{"compound": "InGaRbCsO4", "space_group": "P2/m, No. 10", "method": "hybrid DFT (HSE06)", "calculated Eg [eV]": 3.64}
{"compound": "PtCoFe", "space_group": "I4mm, No. 107", "method": "PBEsol+DMFT", "calculated Eg [eV]": 0.00}
{"compound": "Cu2PtCo", "space_group": "C2/m, No. 12", "method": "r2SCAN+rVV10", "magnetic moment [μ_B/atom]": 0.48}
{"compound": "Li3AgAt4", "space_group": "I-42m", "method": "r2SCAN+rVV10 shifted to the HSE06 gap", "n⊥c (λ = 589 nm)": 2.10, "refractive index along the c axis at 589 nm": 2.09}
{"compound": "HgAg2SiTe2Se2", "space_group": "C2, No. 5", "method": "r2SCAN+rVV10", "vibrational Helmholtz free energy at 50 K [meV atom⁻¹]": 22, "vibrational Helmholtz free energy at 100 K [meV atom⁻¹]": 13, "vibrational Helmholtz free energy at 200 K [meV atom⁻¹]": -18, "vibrational Helmholtz free energy at 298 K [meV atom⁻¹]": -60, "vibrational Helmholtz free energy at 600 K [meV atom⁻¹]": -233, "vibrational Helmholtz free energy at 1000 K [meV atom⁻¹]": -521}
{"compound": "Rb3Ag2PdBr9", "space_group": "P-3m1", "method": "r2SCAN+rVV10", "Bader partial charge averaged over Rb sites [e]": 0.87, "Bader partial charge averaged over Ag sites [e]": 0.62, "Bader partial charge averaged over Pd sites [e]": 0.62, "Bader partial charge averaged over Br sites [e]": -0.50}
{"compound": "SrN2 (strontium diazenide)", "space_group": "I4/mmm, No. 139", "system": "(110) face, top layer SrN2, then SrN2", "method": "DFT (r2SCAN)", "specific surface energy [J/m^2]": 0.45}
{"compound": "NpPd2Cs2Te4", "space_group": "C2/m, No. 12", "method": "r2SCAN+rVV10", "occupation n_5p per Cs atom": 6.0, "Cs 5p-band center vs. EF (occupied states) [eV]": -9.14, "occupation n_4d per Pd atom": 9.3, "Pd 4d-band center vs. EF (occupied states) [eV]": -2.65, "occupation n_6d per Np atom": 2.4, "occupation n_5f per Np atom": 4.1}
{"compound": "CdMg2S2O", "space_group": "Cm", "method": "MACE-MPA-0 (machine-learned potential)", "S-wave velocity of the polycrystalline material [km/s]": 2.430, "elastic-constant Debye temperature TD [K]": 299.8}
{"compound": "alpha-calcium fluoride", "system": "fluorine vacancy (VF)", "method": "hybrid DFT (HSE06)", "ε(+/0) − Ev [eV]": 7.61, "Ec − ε(+/0) [eV]": 1.84, "ε(0/−) − Ev [eV]": 8.55, "Ec − ε(0/−) [eV]": 0.90}
{"compound": "HfYLa2P4", "space_group": "P2/m, No. 10", "method": "DFT (r2SCAN)", "DOS at EF with SOC [per eV per atom]": 0.22, "cohesive energy including spin-orbit coupling [eV atom⁻¹]": 5.63}
{"compound": "RuMgY3", "space_group": "Fmmm, No. 69", "system": "99Ru Mössbauer spectroscopy", "method": "DFT (r2SCAN)", "chemical isomer shift of Ru relative to ruthenium metal [mm/s]": 0.14, "quadrupole coupling eQV_zz at the Ru site [mm/s]": 0.85, "Vzz(Ru) [×10²¹ V/m²]": 11.0, "quadrupole asymmetry parameter for ruthenium": 0.80}